| Crystal | Method | Remark | Result |
|---|---|---|---|
| Pm-3m Pd3Sn(110) on P21/c Ba3As14(010) | r2SCAN+rVV10 | this method failed a lab check: work of separation | ideal work of separation 1.95 J m⁻² |
| cubic BaF2(110)/cubic PbS(100) interface, fit 2 | r2SCAN+rVV10 | - | ideal work of separation 0.497 J m⁻²; shortest distance across the interface 2.90 Å; interface dipole potential -1.15 eV |